Calculated properties

1. In2Ga3AsSb4 [R3m]: r2SCAN unit-cell volume (hexagonal axes) 900.8 Å³, number of formula units Z 3
2. PtSbI [P2_1/m]: r2SCAN+rVV10 volume of the unit cell 347.4 Å³, number of atoms in the cell 12
3. CoCuAl2 [Fm-3m]: PET-OMat-S (machine-learned potential) unit-cell volume (16 atoms) 198.4 Å³
4. Fe5SiC [Cmcm]: PBE conventional cell volume 581.3 Å³, number of atoms in the cell 56
5. ZrTa2N [P4/nmm]: PBEsol volume of the unit cell 120.5 Å³, number of formula units Z 2
6. GeTiTe3 [R-3]: rVV10 conventional cell volume (hexagonal axes) 882.5 Å³, number of formula units Z 6, volume per atom 29.42 Å³
7. Ag3BiSe4 [I-42m]: PBEsol unit cell volume 437.3 Å³, number of atoms in the cell 16
8. HoAu3 [Pmmn]: r2SCAN cell volume 155.9 Å³, number of atoms in the cell 8
9. MoReS4 [P-3m1]: rev-vdW-DF2 unit cell volume 211.3 Å³, number of formula units Z 2
10. Cs2HfTe3 [Cmcm]: PBE volume of the unit cell (24 atoms) 1048 Å³
11. RuBe2H6 [R-3]: r2SCANh unit cell volume (hexagonal axes, 27 atoms) 207.9 Å³
12. zircon-type LuAsO4: HSE06 unit cell volume 304.1 Å³, number of atoms in the cell 24